DFT results

orthorhombic Ta14NbAl (Cmmm)
functional: r²SCAN
bulk elastic modulus: 195 GPa